Calculated properties

compound & space group & functional & V/N [Å^3/atom] \\
\hline
C12H8CaN2O6 & No. 14 & r²SCAN+rVV10 & 9.7 \\